First-principles data

tetragonal Y₅SbTe₄ (No. 87), element: Sb by r²SCAN+rVV10 → site-to-site spread in ¹²¹Sb Mössbauer isomer shift (max − min) 0.00 mm/s, quadrupole coupling eQV_zz of ¹²¹Sb 1.35 mm/s